First-principles data

Within r2SCAN shifted to the HSE06 gap, rhombohedral Sr₃Rh₂O₉ in R3̄c is found to have a calculated blueshift of the absorption onset from the bandgap of 0.02 eV, an energy at which direct absorption first reaches 10 per micrometre of 2.20 eV, a direct optical absorption coefficient α at λ = 589 nm of 2.1 per μm and an ideal solar cell efficiency η (thickness L = 0.5 μm, direct absorption) of 20.4 %.